DFT results

r2SCAN-L gives ZrVCo [Imma] a calculated bandgap energy of 0.0 eV. HSE gives TiNbPd8 [No. 83] (at 2 GPa) a calculated bandgap energy of 0.0 eV. HSE predicts that InSb2Se3 [No. 164] has a calculated bandgap energy of 0.0 eV. HSE gives Zn2V3O8 [C2/m] a calculated bandgap energy of 2.6 eV. optB88-vdW predicts that Cd2Zn6S5Se3 [No. 156] has a calculated bandgap energy of 0.9 eV. MVS predicts that Ti4CrPt3 [P4/mmm] (on the lattice of Ti4CrNi3) has a calculated bandgap energy of 0.0 eV. HSE predicts that FrSeH [No. 87] has a calculated bandgap energy of 3.7 eV. SCAN+rVV10 predicts that Co2SiGe [No. 12] (2 + 2 superlattice) has a calculated bandgap energy of 0.0 eV. QSGW with the vertex predicts that defect chalcopyrite HgIn2Te4 [I-4] (on the r2SCAN+rVV10 structure) has a calculated bandgap energy of 1.5 eV. In the lab, HgIn2Te4 (I-4) shows a band gap of 0.86 eV (defect chalcopyrite, 298 K, structure assignment uncertain). evGW0@r2SCAN predicts that KGaBr6 [No. 1] has a calculated bandgap energy of 5.4 eV. HSE06+D3 predicts that inverse perovskite barium lithium fluoride has a calculated bandgap energy of 8.8 eV. In the lab, it shows a band gap of 9.8 eV. HSE12s+SOC gives Zr3Si4C7 [No. 160] a calculated bandgap energy of 1.4 eV. B3LYP predicts that hexagonal InGaO3 [P63/mmc] has a calculated bandgap energy of 3.4 eV. In the lab, InGaO3 (β-Ga2O3 type, C2/m) shows a band gap of 3.3 eV (approximate). HISS+SOC predicts that delta′-niobium(III) nitride [No. 194] (-1.5% uniaxial strain along [11-20]) has a calculated bandgap energy of 0.0 eV. Experimentally, unstrained NbN (phase not stated) has a band gap of 0 eV (a metal, no gap). HSE predicts that InAl3Bi4 [No. 156] (on the lattice of InAl3Sb4) has a calculated bandgap energy of 0.2 eV. HSE predicts that ZnP3O9 [No. 9] has a calculated bandgap energy of 0.0 eV. LDA gives Mg2Y3Tl [No. 164] a calculated bandgap energy of 0.0 eV. HSE gives ZnMn2CrO6 [No. 1] a calculated bandgap energy of 1.0 eV. HSE predicts that CaFeF4 [No. 140] has a calculated bandgap energy of 4.1 eV. rMS-RPBEl predicts that PdCu4In [F-43m] has a calculated bandgap energy of 0.0 eV. r²SCAN predicts that Rb2C2O4 [Pbam] has a calculated bandgap energy of 3.4 eV. HSE gives SnGe3O6 [No. 146] (at 0.5 GPa) a calculated bandgap energy of 3.9 eV. HSE predicts that CuInSn [F-43m] has a calculated bandgap energy of 0.0 eV. HSE06, corrected for spin-orbit coupling gives skutterudite iridium triarsenide a calculated bandgap energy of 0.8 eV.